- Fe5ZnGa2 (I4/mmm): DFT-r2SCAN ε1 at 633 nm -5.0, Im(ε) at 633 nm 20
- SrPdGa (Pbcm): DFT-r2SCAN imaginary part of the dielectric constant due to interband transitions at 0.5 eV 52, imaginary part of the dielectric constant due to interband transitions at 0.75 eV 45, imaginary part of the dielectric constant due to interband transitions at 1 eV 33, imaginary part of the dielectric constant due to interband transitions at 1.25 eV 25, imaginary part of the dielectric constant due to interband transitions at 1.5 eV 21, imaginary part of the dielectric constant due to interband transitions at 2 eV 18
- C5H6N4O (P21): r2SCAN+rVV10 hydrostatic pressure coefficient of the energy gap -129 meV/GPa, calculated volumetric deformation potential of the energy gap 2.33 eV, calculated slope of the minimum direct gap vs. ln(V/V0) 1.08 eV, hydrostatic bulk modulus 18.1 GPa
- Hf3FeN (Cmcm): r2SCAN + spin-orbit coupling iron orbital moment m_orb for S ∥ c 0.039 μ_B, μ_orb of Fe (spins ∥ a) 0.052 μ_B
- Sr4Al6O12Te (I-43m): DFT-r2SCAN mean atomic volume 18 Å³/atom
- orthorhombic MgTe2O5 (001) on top of tetragonal GeO2 (100): r2SCAN+rVV10 with HSE06 band edges band offset VBM(MgTe2O5) − VBM(GeO2) 3.75 eV, band offset CBM(MgTe2O5) − CBM(GeO2) 3.27 eV
- Rb7EuFe6O2(PO4)8 (P-1): r2SCAN+U energy separation to the next valence band of the same spin 0.07 eV, depth of the opposite-spin valence-band top below the VBM 0.05 eV
- alpha-quartz SiO2 (P3221), complex of a substitutional carbon impurity at the oxygen site and a substitutional arsenic impurity at the silicon site: DFT-HSE06 (remark: As_Si–C_O(+4) may not be converged; As_Si–C_O can rearrange into a lower defect; the host may rearrange around As_Si–C_O(+4)) defect magnetic moment μ in the q = +4 state 1 μ_B